Simulation summary

Q: What does r²SCAN give for tetragonal MgHfIn2 [P4/mmm]?
A: The ε″ (interband, 3 eV) is 23 and the ε″ (interband, 5 eV) is 6.1.